| Compound | Symmetry | Functional | Remark | Result |
|---|---|---|---|---|
| ordered Hf0.5Zr0.5GeO4 | Pm, monoclinic | DFT-r2SCAN | - | cell volume (12 atoms) 136.3 Å³ |
| La4CuNiO8 | Cmmm, orthorhombic | DFT-PBEsol | - | unit cell volume (Z = 2) 391.1 Å³ |
| Li2Ag5Cd | Pbam, orthorhombic | DFT-r2SCAN | - | unit-cell volume (16 atoms) 271.0 Å³; volume per atom 16.94 Å³ |
| NaNbTeS | P6_3mc, hexagonal | DFT-r2SCAN | - | cell volume 171.4 Å³; number of formula units Z 2 |
| LiZrRhSn | F-43m | DFT-PBEsol | - | cell volume 261.7 Å³; number of formula units Z 4 |
| RbCN | Pmmn, orthorhombic | optB88-vdW | - | unit cell volume 151.9 Å³; number of formula units Z 2 |
| BiSbTe3 | R3m, rhombohedral | PET-MAD-S 1.6+D3(BJ) (machine-learned potential) | - | volume of the unit cell (hexagonal axes) 508.8 Å³; number of formula units Z 3; volume per atom 33.92 Å³ |
| NbPtS2Te2 | P2/m, monoclinic | rev-vdW-DF2 | - | unit cell volume (Z = 1) 132.9 Å³ |
| MgSiN2 | R-3m, rhombohedral | DFT-PBE | - | unit cell volume (hexagonal axes) 103.3 Å³; number of formula units Z 3 |
| KFeTi2O6 | Immm | DFT-r2SCAN | - | unit-cell volume 537.6 Å³; number of atoms in the cell 40 |
| Ti3PtO | Pm-3m, cubic | DFT-r2SCAN | - | cell volume (Z = 1) 67.84 Å³ |
| Cu2Al2Se3S | C2, monoclinic | r2SCAN+rVV10 | - | conventional cell volume 327.8 Å³; number of formula units Z 2; volume per atom 20.49 Å³ |
| SrCmVO4 | Aem2, orthorhombic | r2SCAN+U | - | unit cell volume 371.0 Å³; number of atoms in the cell 28 |
| NiAu2Bi4 | R-3m, rhombohedral | r2SCAN+rVV10 | - | conventional cell volume (hexagonal axes, 21 atoms) 519.8 Å³; volume per atom 24.75 Å³ |
| Sr3NiNb2O9 | P-3c1, trigonal | r2SCAN+U | - | volume of the conventional unit cell 381.6 Å³; number of formula units Z 2 |
| Ca5Sn2As6 | C2/m, monoclinic | DFT-r2SCAN | - | cell volume (Z = 2) 734.2 Å³ |
| ScHfIrAu | P4mm | DFT-r2SCAN | - | cell volume 72.92 Å³; number of atoms in the cell 4 |
| KTi2NbN4 | P21/m | DFT-r2SCAN | - | conventional cell volume (Z = 2) 184.2 Å³; volume per atom 11.51 Å³ |
| La2NiOsI | P-6m2, hexagonal | DFT-r2SCAN | - | unit cell volume (5 atoms) 136.5 Å³ |
| LiCr2F6 | C2/c, monoclinic | r2SCAN+U | - | volume of the unit cell 399.2 Å³; number of atoms in the cell 36 |
| MgLuAu2Zn2 | P-3m1, trigonal | SevenNet-l3i5 (machine-learned potential) | - | volume of the conventional unit cell (Z = 1) 114.7 Å³ |
| Zr2Te5 | P21/m | r2SCAN+rVV10 | - | volume of the unit cell 861.0 Å³; number of formula units Z 4 |
| Ta3TeSe5 | P3m1, trigonal | r2SCAN+rVV10 | - | unit cell volume (9 atoms) 206.2 Å³ |
| SrLaCuS3 | Pnma, orthorhombic | DFT-r2SCAN | - | cell volume V (24 atoms) 535.7 Å³ |
| Ti3Mo3AgAl | R3, rhombohedral | PET-MAD-S 1.6 (machine-learned potential) | - | conventional cell volume (hexagonal axes) 377.7 Å³; number of formula units Z 3 |
| CaZn2Si2 | P4/nmm | AM05 | - | volume of the conventional unit cell 175.5 Å³; number of formula units Z 2 |
| ScGaP2O8 | P-4 | PET-OMAD-S (machine-learned potential) | - | cell volume V 206.9 Å³; number of formula units Z 1 |
| Zr6Sn2Ge | P-62m, hexagonal | SevenNet-0 (machine-learned potential) | - | cell volume V (Z = 1) 202.1 Å³; volume per atom 22.45 Å³ |
| Sr2ZrSnO6 | P4/mmm, tetragonal | DFT-PBE | - | unit cell volume 143.3 Å³; number of formula units Z 1 |
| NaInO2 | R-3m | SCAN | - | cell volume (hexagonal axes) 146.8 Å³; number of formula units Z 3; volume per atom 12.23 Å³ |
| NiAg2Mn2O6 | R-3, rhombohedral | DFT-r2SCAN | not the ground state | unit-cell volume (hexagonal axes, 33 atoms) 375.6 Å³ |
| Ag8Ge | I4/mmm, tetragonal | HSE12 | - | volume of the conventional unit cell 318.0 Å³; number of atoms in the cell 18; volume per atom 17.66 Å³ |